DFT results

Task: estimate the r²SCAN result for Au2Zn3Ga (Pmc2_1).
Answer: formation energy relative to the convex hull 50 meV per atom, cohesive energy 2.51 eV per atom, D(E_F) 0.27 per eV per atom, bare linear specific-heat coefficient γ_b 3.78 mJ/(mol K²), density ρ 11.16 g/cm3 and ΔH_f (incl. SOC) -0.169 eV per atom

Task: estimate the r²SCAN result for Co0.79Si0.1B0.11 glass (remark: a learned potential made the glass).
Answer: vibrational entropy at 300 K 3.10 k_B per atom and zero-point energy 45.8 meV per atom

Q: What does r²SCAN give for rock-salt LuN?
A: The constant-volume heat capacity (Cv, 50 K) is 8.8 J/(mol K), the constant-volume heat capacity (Cv, 100 K) is 20.2 J/(mol K), the constant-volume heat capacity (Cv, 200 K) is 34.4 J/(mol K), the constant-volume heat capacity (Cv, 298 K) is 41.2 J/(mol K), the constant-volume heat capacity (Cv, 600 K) is 47.4 J/(mol K) and the constant-volume heat capacity (Cv, 1000 K) is 49.0 J/(mol K).

Q: What does PBEsol+DMFT give for VWS3Se (P3m1) (at 4 GPa)?
A: The Sommerfeld coefficient γ is 11.856 mJ/(mol K²).